## SrIn2Te2Se2 (Cccm)
r²SCAN+rVV10 results
average electron effective mass: 0.52 mₑ

## ScVPt2Sn2 (Pmn21)
r2SCAN results
average electron effective mass: 4.20 mₑ

## orthorhombic AgCNS (Pnnm), under uniaxial strain of +2% in the [001] direction, other dimensions fixed
PBEsol results
average electron effective mass: 0.62 mₑ

## Rb3SnS3 (C2/m)
r²SCAN+rVV10 results
average electron effective mass: 0.98 mₑ